Q: What does r2SCAN+rVV10 give for Sb5Se (Imm2)?
A: The unscreened free-carrier plasma energy ħω_p is 5.73 eV, the smallest principal Drude plasma energy ħω_p is 2.57 eV, the position of the lowest plasmon resonance is 16.32 eV, the plasmonic quality factor −ε1/ε2 at 633 nm is 1.1, the solar absorptivity of the opaque material is 21 % and the luminous transmittance of a 10 nm thick film is 16 %.

Task: estimate the DFT-r2SCAN result for Mg7Ga (I4/mmm).
Answer: unscreened free-carrier plasma energy ħω_p 7.04 eV, smallest principal Drude plasma energy ħω_p 6.39 eV, position of the lowest plasmon resonance 11.53 eV, plasmonic quality factor −ε1/ε2 at 633 nm 2.5, solar absorptivity of the opaque material 12 % and luminous transmittance of a 10 nm thick film 21 %

Q: What does DFT-r2SCAN give for Co5Si3 (P63/mcm)?
A: The unscreened free-carrier plasma energy ħω_p is 3.14 eV, the smallest principal Drude plasma energy ħω_p is 2.43 eV, the solar absorptivity of the opaque material is 50 %, the luminous transmittance of a 10 nm thick film is 27 % and the avg. Im ε_inter for λ from 800 to 2500 nm is 23.

Task: estimate the r2SCAN+rVV10 result for Bi2SbTe (R-3m).
Answer: unscreened free-carrier plasma energy ħω_p 8.48 eV, smallest principal Drude plasma energy ħω_p 8.33 eV, position of the lowest plasmon resonance 5.43 eV, plasmonic quality factor −ε1/ε2 at 633 nm 2.4, solar absorptivity of the opaque material 12 % and luminous transmittance of a 10 nm thick film 19 %

Q: What does DFT-r2SCAN give for CaZn2In intermetallic (Fm-3m)?
A: The unscreened free-carrier plasma energy ħω_p is 6.83 eV, the position of the lowest plasmon resonance is 12.22 eV, the plasmonic quality factor −ε1/ε2 at 633 nm is 1.3, the solar absorptivity of the opaque material is 27 %, the luminous transmittance of a 10 nm thick film is 23 % and the avg. Im ε_inter for λ from 800 to 2500 nm is 34.

Task: estimate the DFT-r2SCAN result for Heusler SmAg2In.
Answer: unscreened free-carrier plasma energy ħω_p 4.65 eV, position of the lowest plasmon resonance 11.71 eV, solar absorptivity of the opaque material 45 %, luminous transmittance of a 10 nm thick film 24 % and avg. Im ε_inter for λ from 800 to 2500 nm 22

Q: What does DFT-r2SCAN give for Sc6TcTl2 intermetallic (P-62m)?
A: The unscreened free-carrier plasma energy ħω_p is 2.20 eV, the smallest principal Drude plasma energy ħω_p is 1.27 eV, the position of the lowest plasmon resonance is 13.11 eV, the plasmonic quality factor −ε1/ε2 at 633 nm is 0.08, the solar absorptivity of the opaque material is 46 % and the luminous transmittance of a 10 nm thick film is 33 %.

Task: estimate the DFT-r2SCAN result for Y2AuIn intermetallic (Fm-3m).
Answer: unscreened free-carrier plasma energy ħω_p 3.93 eV, position of the lowest plasmon resonance 11.79 eV, solar absorptivity of the opaque material 47 %, luminous transmittance of a 10 nm thick film 29 % and avg. Im ε_inter for λ from 800 to 2500 nm 23